{"compound": "Sc3S4", "space_group": "Cmmm", "method": "r²SCAN-L", "cell volume V (Z = 2) [Å³]": 276.7, "volume per atom [Å³]": 19.77}
{"compound": "LuInV2O8", "space_group": "I-4m2", "method": "HSE06 hybrid DFT", "volume of the unit cell [Å³]": 299.6, "number of atoms in the cell": 24}
{"compound": "CsCr5Se8", "space_group": "C2/m", "method": "DFT (PBEsol)", "unit cell volume [Å³]": 595.0, "number of formula units Z": 2}
{"compound": "rock salt CsF", "space_group": "Fm-3m", "method": "rev-vdW-DF2", "conventional cell volume [Å³]": 216.2, "number of atoms in the cell": 8}